{"formula": "cubic barium metastannate", "xc": "r2SCAN+rVV10", "modulus of rigidity [GPa]": 106, "Young's modulus [GPa]": 261, "experiment": "shear modulus 99.9 GPa (cubic, ceramic), Young's modulus 244 GPa (cubic, ceramic)"}
{"formula": "hafnium iridium bismuth antimonide Hf4Ir4Bi3Sb", "sg": "P-43m", "xc": "PBEsol", "cell volume per atom [A^3/atom]": 21.4}